WNb₂Se₂S₄ (Cm) / optB86b-vdW / mass per unit volume: 6.16 g/cm^3 / energy relative to competing phases: 35 meV/atom / total DOS at the Fermi energy: 0.64 per eV per atom
interface between tungsten and AlGaN₂(101̄0) / DFT-r2SCAN / interfacial energy σ: 2.37 J/m²
C₅H₄ClNO₂ (P2₁/c) / r2SCAN+rVV10 / ⟨q_Bader⟩(C): 0.53 e / ⟨q_Bader⟩(H): 0.35 e / ⟨q_Bader⟩(O): -1.24 e / ⟨q_Bader⟩(N): -1.35 e / ⟨q_Bader⟩(Cl): -0.19 e
Al₄CaBa (P3̄m1) / DFT-r2SCAN / enthalpy of formation: -0.26 eV atom⁻¹